Computed values

At the GW (G0W0@r²SCAN) level, Ca₆VO₈ (space group #139) shows an energy separation between the spin-up and spin-down valence band maxima of 2.67 eV, a Z factor at the valence band edge of 0.71 and a quasiparticle renormalization factor Z at the CBM of 0.70. According to r²SCAN shifted to the HSE06 gap, Rb₂CaSnO₄ (space group #82) has an absorption threshold for vertical transitions at α = 1 μm⁻¹ of 4.63 eV, a theoretical optical absorption onset relative to E_g of 0.31 eV, an absorption threshold for vertical transitions at α = 10 μm⁻¹ of 5.06 eV, an α_dir(589 nm) of 0.00 per μm and a η_max of an ideal 0.5 μm thick solar cell (direct transitions only) of 0.0 %. According to QSGW, K₃B₆O₁₀Br (space group #160) (on the r2SCAN structure) has a theoretical energy band gap of 9.61 eV. According to WC, GaBSi₄P₂ (space group #82) (remark: doubtful: it includes the strain energy of another functional's geometry) has a ΔH_f of -0.04 eV atom⁻¹. At the r²SCAN+rVV10 shifted to the HSE06 gap level, Zn₂(TeO₃)Br₂ (space group #56) shows a refractive index extrapolated to infinite wavelength of 1.95, an electronic dielectric constant of 3.80, a refractive index at a wavelength of 589 nm of 2.00, a Δn (long-wavelength limit) of 0.036, a birefringence Δn at 589 nm of 0.041 and an Abbe number (ν_d) of 24. At the r2SCAN meta-GGA level, C1b MnAuSb shows a plasma energy ħω_p of 0.96 eV, an rms band velocity at the Fermi level of 3.58 ×10⁵ m/s and a ρ·λ of 201 ×10⁻¹⁶ Ω m². According to HSEsol, Ba15CuSn8Te24 (space group P1) has a density of 5.37 g/cc and an E_hull (compound itself excluded from the hull) of 86 meV atom⁻¹. At the r2SCAN meta-GGA level, delta-Y₂S₃ shows a c_v at 298 K of 0.418 J g⁻¹ K⁻¹.